Calculated properties

* CaIrZnAl in No. 36, 193Ir Mössbauer spectrum: r2SCAN isomer shift against Ir metal (Ir) 1.28 mm/s
* Cs2IrH4F10 in No. 14, 193Ir Mössbauer spectrum: r2SCAN isomer shift against Ir metal (Ir) -1.69 mm/s
* MnFeIr4Ga2 in P4/mmm, 193Ir Mössbauer spectrum: r2SCAN isomer shift against Ir metal (Ir) -0.87 mm/s
* IrV3O9 in C2/c, 193Ir Mössbauer spectrum: r2SCAN isomer shift against Ir metal (Ir) -1.60 mm/s